First-principles data

DFT-r2SCAN run on AlNi5Zn4 in P4/mmm, no. 123 finished: electrons per atom (filled shells, Ni 3d) = 9.0, band centre from the Fermi level (filled shells, Ni 3d) = -1.97 eV, electrons per atom (filled shells, Zn 3d) = 10, band centre from the Fermi level (filled shells, Zn 3d) = -7.47 eV, electrons per atom (filled shells, Al 3p) = 2.6, band centre from the Fermi level (filled shells, Al 3p) = -4.58 eV
DFT-r2SCAN run on Al3La2Zn5 in P-4m2, no. 115 finished: electrons per atom (filled shells, La 5d) = 2.7, band centre from the Fermi level (filled shells, La 5d) = -1.92 eV, electrons per atom (filled shells, La 4f) = 0.1, band centre from the Fermi level (filled shells, La 4f) = -1.46 eV, electrons per atom (filled shells, Zn 3d) = 9.9, band centre from the Fermi level (filled shells, Zn 3d) = -7.34 eV
DFT-r2SCAN run on AlGa2Zn6 in C2/m, no. 12 finished: electrons per atom (filled shells, Al 3p) = 2.6, band centre from the Fermi level (filled shells, Al 3p) = -4.28 eV
DFT-r2SCAN run on Ba3Ag9Au2 in Immm finished: electrons per atom (filled shells, Ba 5p) = 6.0, band centre from the Fermi level (filled shells, Ba 5p) = -13.82 eV, electrons per atom (filled shells, Ag 4d) = 9.9, band centre from the Fermi level (filled shells, Ag 4d) = -4.73 eV, electrons per atom (filled shells, Au 5d) = 9.8, band centre from the Fermi level (filled shells, Au 5d) = -4.24 eV
DFT-r2SCAN run on CaHfNa2S4 in P2/m, no. 10 finished: electrons per atom (filled shells, Hf 5d) = 2.5, electrons per atom (filled shells, S 3p) = 5.1, band centre from the valence band top (filled shells, S 3p) = -1.96 eV
DFT-r2SCAN run on CuNiS2 in I-42d finished: electrons per atom (filled shells, Cu 3d) = 9.6, band centre from the Fermi level (filled shells, Cu 3d) = -2.58 eV, electrons per atom (filled shells, Ni 3d) = 8.5, band centre from the Fermi level (filled shells, Ni 3d) = -2.74 eV, electrons per atom (filled shells, S 3p) = 4.8, band centre from the Fermi level (filled shells, S 3p) = -4.01 eV
DFT-r2SCAN run on CaAu5In2 in Immm finished: electrons per atom (filled shells, Au 5d) = 9.7, band centre from the Fermi level (filled shells, Au 5d) = -4.65 eV, electrons per atom (filled shells, In 5s) = 1.4, band centre from the Fermi level (filled shells, In 5s) = -5.56 eV, electrons per atom (filled shells, In 5p) = 2.2, band centre from the Fermi level (filled shells, In 5p) = -3.45 eV
r2SCAN+U run on potassium tetrafluoroferrate(III) in Cmcm, no. 63 finished: electrons per atom (filled shells, K 3p) = 6.0, band centre from the valence band top (filled shells, K 3p) = -9.74 eV, electrons per atom (filled shells, Fe 3d) = 5.5, band centre from the valence band top (filled shells, Fe 3d) = -5.13 eV, electrons per atom (filled shells, F 2p) = 5.7, band centre from the valence band top (filled shells, F 2p) = -2.15 eV